Within LDA, ordered HfGe0.5Si1.5N4 in Cm is found to have a cell volume V (28 atoms) of 286.3 Å³.

Rh3Nb in Pm-3m was studied in r2SCAN+SOC, where its cell volume V equals 57.82 Å³ and its number of atoms in the cell equals 4.

Within r²SCAN, In2Ge in P21/m is found to have a cell volume V of 165.7 Å³ and a number of atoms in the cell of 6.

Within BLYP, YAu2Zn3 in P6/mmm is found to have a cell volume V of 113.1 Å³ and a number of formula units Z of 1.

Within r2SCAN+rVV10, Cs2MnZrS4 in Fddd is found to have a cell volume V of 2102 Å³, a number of atoms in the cell of 64 and a volume per atom of 32.84 Å³.

FeMgCsF6 in Imma was studied in r2SCAN+U, where its cell volume V (Z = 4) equals 555.5 Å³ and its volume per atom equals 15.43 Å³.

Hf2ZrPd3Zn6 in Imm2 was studied in PET-MAD-S 1.6 (machine-learned potential), where its cell volume V (Z = 2) equals 379.5 Å³.

Within GGA-PBEsol, GaNiLu2 in P4/mmm is found to have a cell volume V of 75.47 Å³, a number of atoms in the cell of 4 and a volume per atom of 18.87 Å³.

Within HSEsol, Fe2P in P-62m is found to have a cell volume V of 108.5 Å³ and a number of formula units Z of 3.

Within r²SCAN, TlSi2O4 in R-3m is found to have a cell volume V (hexagonal axes, Z = 6) of 821.5 Å³.

IrRh4Fe5 in P4/mmm was studied in r²SCAN, where its cell volume V equals 134.4 Å³, its number of atoms in the cell equals 10 and its volume per atom equals 13.44 Å³.

NaCl-type HgS was studied in HSE06, where its cell volume V (Z = 4) equals 167.3 Å³.